Calculated properties

formula & space group & functional & result \\
\hline
Cu2CoSn & F-43m & DFT (PBEsol) & volume of the unit cell 210.2 Å³; number of atoms in the cell 16 \\
In$_{5}$Ni & Pmma & r2SCAN meta-GGA & volume of the unit cell 266.9 Å³; number of atoms in the cell 12 \\
Pt7Cu & Fm-3m & GFN1-xTB (tight binding) & volume of the conventional unit cell 538.7 Å³; number of atoms in the cell 32 \\
Cu$_{3}$KS$_{2}$ & C2/m & HSE06 hybrid DFT & cell volume V 440.9 Å³; number of formula units Z 4 \\